Calculations on Hg3MgSe4 (#12) with DFT (PBEsol) yield a volume of the conventional unit cell of 373.4 Å³ and a number of atoms in the cell of 16.
Calculations on WInO4 (Cmmm) with DFT (r2SCAN) yield a volume of the conventional unit cell of 144.5 Å³ and a number of formula units Z of 2.
Calculations on Mg3Au2Zn (P-3m1) with DFT (r2SCAN) yield a volume of the conventional unit cell of 104.6 Å³ and a number of formula units Z of 1.
With PBEsol+SOC, we obtain for cubic silver oxide (#224) a volume of the conventional unit cell of 104.2 Å³ and a number of atoms in the cell of 6.
Calculations on O6Pb2TaTi (#87) with DFT (PBEsol) yield a volume of the conventional unit cell of 252.8 Å³ and a number of atoms in the cell of 20.
Calculations on AlCuTi2 (#47) with DFT (PBE) yield a volume of the conventional unit cell of 61.11 Å³, a number of formula units Z of 1 and a volume per atom of 15.28 Å³.
Calculations on BaF4Ge (#129) with rev-vdW-DF2 yield a volume of the conventional unit cell of 192.2 Å³ and a number of formula units Z of 2.
Calculations on CuPt-ordered AsIn2Sb (#160) with DFT (PBE) yield a volume of the conventional unit cell (hexagonal axes) of 392.5 Å³, a number of formula units Z of 3 and a volume per atom of 32.71 Å³.